Computed values

Compound & Symmetry & Theory & ρλ [10⁻¹⁶ Ω m²] & ρλ along the best axis [10⁻¹⁶ Ω m²] & ρλ figure of merit along the least favorable axis [10⁻¹⁶ Ω m²] & Spin polarization P of the electric current (P < 0 for minority spin) [%] \\
\hline
Al$_{12}$Pd$_{7}$Y$_{2}$ & #174 & r2SCAN meta-GGA & 26.8 & 12.3 & 65.2 & 0.00 \\